Simulation summary

cubic Rh7Mo (Fm-3m, No. 225) was studied in r²SCAN, where its interband ε_2 at 3 eV equals 19 and its interband ε_2 at 5 eV equals 4.9.
Within r²SCAN, cubic ZnAuCuPd (F-43m, No. 216) is found to have an interband ε_2 at 3 eV of 7.0 and an interband ε_2 at 5 eV of 5.8.
Within r²SCAN, Nb14MoPt (P4/mmm) is found to have an interband ε_2 at 3 eV of 17 and an interband ε_2 at 5 eV of 17.
tetragonal Pd2Sc2La (I4/mmm, No. 139) was studied in r²SCAN, where its interband ε_2 at 3 eV equals 6.6 and its interband ε_2 at 5 eV equals 7.1.
TaNb4Mn5 (P4/mmm) was studied in r²SCAN, where its interband ε_2 at 3 eV equals 29 and its interband ε_2 at 5 eV equals 19.
Within r²SCAN, NbNi4Ru (F-43m) is found to have an interband ε_2 at 3 eV of 25 and an interband ε_2 at 5 eV of 7.7.
Within r²SCAN, orthorhombic Sc4CO (Imma, No. 74) is found to have an interband ε_2 at 0.5 eV of 26, an interband ε_2 at 0.75 eV of 24, an interband ε_2 at 1 eV of 26, an interband ε_2 at 1.25 eV of 14, an interband ε_2 at 1.5 eV of 14 and an interband ε_2 at 2 eV of 11.
Within r²SCAN, tetragonal Pt3ScY2Si4 (P-4m2, No. 115) is found to have an interband ε_2 at 0.5 eV of 56, an interband ε_2 at 0.75 eV of 30, an interband ε_2 at 1 eV of 21, an interband ε_2 at 1.25 eV of 19, an interband ε_2 at 1.5 eV of 19 and an interband ε_2 at 2 eV of 18.
Within r²SCAN, Y2TiRh5B2 (P4/mbm) is found to have an interband ε_2 at 0.5 eV of 61, an interband ε_2 at 0.75 eV of 46, an interband ε_2 at 1 eV of 29, an interband ε_2 at 1.25 eV of 20, an interband ε_2 at 1.5 eV of 17 and an interband ε_2 at 2 eV of 16.
Within r²SCAN, hexagonal Lu5Ge3 (P6_3/mcm, No. 193) is found to have an interband ε_2 at 0.5 eV of 23, an interband ε_2 at 0.75 eV of 18, an interband ε_2 at 1 eV of 18, an interband ε_2 at 1.25 eV of 17, an interband ε_2 at 1.5 eV of 18 and an interband ε_2 at 2 eV of 21.
Within r²SCAN, orthorhombic Ga4CuLa (Cmcm, No. 63) is found to have an interband ε_2 at 3 eV of 13 and an interband ε_2 at 5 eV of 6.7.
Within r²SCAN, tetragonal Cu2ZrSc (P4/mmm, No. 123) is found to have an interband ε_2 at 3 eV of 8.6 and an interband ε_2 at 5 eV of 7.6.